First-principles data

Q: What does DFT-r2SCAN give for Ca1 O6 Pt1 Sb1 [P-31c] (remark: metallic, and in good metals electrons carry most of the heat)?
A: The bulk over shear modulus is 2.22, the longitudinal sound speed is 5.31 km/s, the transverse sound speed is 2.82 km/s, the mean sound speed is 3.15 km/s, the Debye temperature is 397 K and the minimum lattice thermal conductivity is 1.1 W/(m K).

Task: estimate the DFT-r2SCAN result for Zr2O [P312].
Answer: colour CIELAB (L*) 77, colour CIELAB (a*) 0.00, colour CIELAB (b*) 2 and colour CIELAB (C*) 2

Q: What does DFT-r2SCAN give for RbKZnPb [Amm2]?
A: The energy above hull is 11 meV/atom, the cohesive energy is 1.68 eV/atom, the density is 4.27 g/cm³ and the formation energy with spin-orbit coupling is -0.217 eV/atom.

Q: What does DFT-r2SCAN give for Na4Pu3HfS8 [R-3m]?
A: The magnetic moment is 1.0 μB per atom.

Q: What does r²SCAN+rVV10 shifted to the HSE06 gap give for S1 Se1 Zr1 [P2<sub>1</sub>/m]?
A: The refractive index at long wavelengths is 3.06, the electronic permittivity is 9.33, the refractive index at 589 nm is 4.31, the birefringence at long wavelengths is 0.480, the birefringence at 589 nm is 0.920 and the onset of direct absorption at 1 per μm is 2.00 eV.

Q: What does DD-RSH-CAM give for Al on Zr's site in 1T-ZrS2 [P-3m1]?
A: The transition level above valence band (+1/-1) is 0.46 eV and the transition level below conduction band (+1/-1) is 1.38 eV.

Task: estimate the DFT-HSE06 result for Fe17O18 [P-1].
Answer: volume 10 Å³ per atom

Task: estimate the DFT-r2SCAN result for In2 La2 Zn3 [C2/m].
Answer: mean Bader charge (La) 1.33 e, mean Bader charge (Zn) -0.47 e and mean Bader charge (In) -0.63 e

Q: What does DFT-HSE06 give for a Ca<sub>Zr</sub>-H<sub>i</sub> pair in monoclinic ZrO<sub>2</sub> [P2<sub>1</sub>/c] (remark: the host may rearrange around Ca_Zr–H_i(+1))?
A: The transition level above valence band (+1/-1) is 1.11 eV and the transition level below conduction band (+1/-1) is 4.10 eV.

Q: What does r²SCAN+rVV10 give for Br8 Ce1 Cs1 Hg2 [P-1]?
A: The magnetic moment is 0.1 μB per atom.

Task: estimate the DFT-r2SCAN result for ordered Hf<sub>0.5</sub>Ti<sub>0.5</sub>NiCuAl [P-4m2].
Answer: nearest neighbours (Cu–Al) 2.55 Å, nearest neighbours (Ti–Cu) 2.55 Å, nearest neighbours (Ni–Al) 2.56 Å, nearest neighbours (Ti–Ni) 2.56 Å and nearest neighbours (Hf–Ni) 2.65 Å

Task: estimate the DFT-r2SCAN result for YNbON2 [P1].
Answer: energy above hull 48 meV/atom, cohesive energy 6.71 eV/atom and density 6.03 g/cm³

Task: estimate the r²SCAN with HSE06 band edges result for the point defect H<sub>i</sub> in Bi1 O4 Ta1 [Pnna] (in the growth that favours it most).
Answer: formation energy with Fermi level in mid gap 0.15 eV

Q: What does DFT-HSE06 give for La1 Li1 Mg1 Pd2 [I-4m2] (+0.8% uniaxial strain along [100]) (remark: without LO-TO splitting)?
A: The highest zone-center phonon is 369 cm⁻¹.

Task: estimate the r²SCAN + spin-orbit coupling result for Li1 Si1 [I4<sub>1</sub>/a] (remark: The undoped crystal's own electrons and holes change the coefficient by 10 μV/K or more up to 10¹⁹ per cm³ at 300 K, up to 10²⁰ at 600 K and up to 10²⁰ at 900 K, and the second set's often at heavier doping and lower temperature too. Those values, of which some even have their sign reversed, hang on the gap, and on giving electrons and holes the same relaxation time. r2SCAN usually makes a gap too narrow. HSE06 gives these bands a gap of 0.23 eV).
Answer: undoped Seebeck coefficient (300 K) -60 μV/K, undoped Seebeck coefficient (600 K) -38 μV/K and undoped Seebeck coefficient (900 K) -26 μV/K

Task: estimate the DFT-PBEsol result for Ti substituting for Nb in TaNb [Fd-3m] (1 in 16).
Answer: substitution energy 0.1 eV